First-principles data

formula	symmetry	system	functional	strong-absorption edge at α = 10 × 10⁴ cm⁻¹ [eV]	optical reflectivity at a wavelength of 589 nm [%]	real part of the complex refractive index at 589 nm	Im(ñ) at 589 nm	real part of the complex refractive index at 193 nm	Im(ñ) at 193 nm	experiment
TiSn3S6Se2	R-3m	-	AM05	1.048	32.87	3.197	1.197	1.772	2.220	-
titanite-type CaGe<sub>2</sub>O<sub>5</sub>	C2/c, monoclinic	at 4 GPa	r²SCAN	5.238	9.665	1.902	0.000	2.193	0.359	-
rhombohedral ScSiO	R-3m, rhombohedral	fixed YSiO cell	r²SCAN	1.395	37.20	3.773	1.118	1.764	1.833	-
tetragonal Al<sub>2</sub>GeS	I-42d, tetragonal	at 4 GPa	HSE	2.853	28.56	3.296	0.014	1.903	2.287	-
orthorhombic Al<sub>4</sub>Ga<sub>4</sub>P<sub>5</sub>As<sub>3</sub>	Pmm2, orthorhombic	at 4 GPa	PBEsol+D3(BJ)	2.785	32.46	3.647	0.063	1.327	2.855	-
tetragonal BeO	P4<sub>2</sub>/mnm, tetragonal	+3% (100) biaxial strain, out-of-plane dimension fixed	DD-RSH-CAM	11.23	4.888	1.568	0.000	1.634	0.000	unstrained BeO (hexagonal, P63mc): refractive index 1.72 (at 589 nm)
hexagonal SrO	P6<sub>3</sub>/mmc, hexagonal	-	SCAN	4.233	10.84	1.982	0.000	1.765	0.928	SrO (rock-salt, Fm-3m): refractive index 1.88 (at 535 nm)